NpSCl (Pmmn) / r²SCAN+rVV10 / energy above hull: 69 meV/atom / cohesive energy: 5.34 eV/atom / density: 6.60 g/cm³ / formation energy with spin-orbit coupling: -2.164 eV/atom
C7H13NO2S2 (P21) / r²SCAN+rVV10 / energy above hull: 150 meV/atom / cohesive energy: 4.30 eV/atom / density: 1.57 g/cm³
K2PbCd2Te4 (C2/m) / r²SCAN+rVV10 / energy above hull: 6 meV/atom / cohesive energy: 2.75 eV/atom / density: 5.41 g/cm³ / formation energy with spin-orbit coupling: -0.763 eV/atom
Sm3Au3Sb4 (I-43d) / r²SCAN+rVV10 (remark: 4f levels left out) / energy above hull: 0.0 meV/atom / density: 10.32 g/cm³ / formation energy with spin-orbit coupling: -0.997 eV/atom
Cu2CdO4 (I41/a) / DFT-r2SCAN / energy above hull: 0.0 meV/atom / cohesive energy: 3.76 eV/atom / density: 6.76 g/cm³
C15H18O3S2 (Cc) / r²SCAN+rVV10 / energy above hull: 212 meV/atom / cohesive energy: 4.68 eV/atom / density: 1.44 g/cm³
Ac5Os2O12 (C2/m) / DFT-r2SCAN / energy above hull: 71 meV/atom / cohesive energy: 6.40 eV/atom / density: 9.07 g/cm³ / formation energy with spin-orbit coupling: -2.823 eV/atom
Ba4Bi6Se13 (P21/m) / r²SCAN+rVV10 / energy above hull: 0.0 meV/atom / cohesive energy: 3.74 eV/atom / density: 6.64 g/cm³ / formation energy with spin-orbit coupling: -1.088 eV/atom